Simulation summary

K2Li14Zr3O14 (Immm)
functional: r2SCAN meta-GGA
isochoric heat capacity (50 K): 63 J/(mol K)
isochoric heat capacity (100 K): 195 J/(mol K)
isochoric heat capacity (200 K): 455 J/(mol K)
isochoric heat capacity (298 K): 604 J/(mol K)
isochoric heat capacity (600 K): 756 J/(mol K)
isochoric heat capacity (1000 K): 799 J/(mol K)

Ir2O2F3 (C2/c)
functional: r2SCAN meta-GGA
isochoric heat capacity (50 K): 18.2 J/(mol K)
isochoric heat capacity (100 K): 54.6 J/(mol K)
isochoric heat capacity (200 K): 105.0 J/(mol K)
isochoric heat capacity (298 K): 132.3 J/(mol K)
isochoric heat capacity (600 K): 161.0 J/(mol K)
isochoric heat capacity (1000 K): 169.4 J/(mol K)

ScNiGe (Pnma)
functional: r2SCAN meta-GGA
isochoric heat capacity (50 K): 15.6 J/(mol K)
isochoric heat capacity (100 K): 43.2 J/(mol K)
isochoric heat capacity (200 K): 64.2 J/(mol K)
isochoric heat capacity (298 K): 69.6 J/(mol K)
isochoric heat capacity (600 K): 73.5 J/(mol K)
isochoric heat capacity (1000 K): 74.4 J/(mol K)

K2ZnSiSe4 (Fddd)
functional: r²SCAN+rVV10
isochoric heat capacity (50 K): 86.4 J/(mol K)
isochoric heat capacity (100 K): 139.2 J/(mol K)
isochoric heat capacity (200 K): 175.2 J/(mol K)
isochoric heat capacity (298 K): 187.2 J/(mol K)
isochoric heat capacity (600 K): 196.0 J/(mol K)
isochoric heat capacity (1000 K): 198.4 J/(mol K)